Calculated properties

hexagonal Hf₄MgGaN₂ (P6̄m2) by mBEEF -> volume of the unit cell (8 atoms) 127.4 Å³, volume per atom 15.92 Å³
CaSeO4 (I-4) by HSE06 -> volume of the unit cell (Z = 2) 318.9 Å³
hexagonal ordered Si₀.₅Ge₀.₅ (P6₃/mmc) by PBEsol -> volume of the unit cell 70.34 Å³, number of atoms in the cell 4
CaMgCu2As2 (P-3m1) by r2SCAN -> volume of the unit cell (6 atoms) 108.5 Å³
tetragonal ZrNbAs (I4/mmm) by optB88-vdW -> volume of the unit cell (Z = 4) 224.6 Å³
cubic perovskite RbZnF3 (Pm-3m) by r2SCAN+D3(BJ) -> volume of the unit cell 68.58 Å³, number of atoms in the cell 5, volume per atom 13.72 Å³
tetragonal ZnGeSe₃ (I4̄2d) by r2SCAN+rVV10 -> volume of the unit cell 971.2 Å³, number of formula units Z 8, volume per atom 24.28 Å³
monoclinic ordered CsMgBrCl₀.₅I₁.₅ (Pm) by MACE-MPA-0 (machine-learned potential) -> volume of the unit cell 388.1 Å³, number of atoms in the cell 10
Ag2HgSiTe4 (I-42m) by r2SCAN -> volume of the unit cell 505.7 Å³, number of atoms in the cell 16
rhombohedral Y₃NiPt (R3) by r2SCAN -> volume of the unit cell (hexagonal axes, Z = 9) 1054 Å³, volume per atom 23.43 Å³
orthorhombic SiO₂ (Ima2) by PET-OMAD-S+D3(BJ) (machine-learned potential) -> volume of the unit cell (24 atoms) 422.5 Å³
orthorhombic Pd₅Zn₃ (Cmmm) by PBEsol -> volume of the unit cell (16 atoms) 224.3 Å³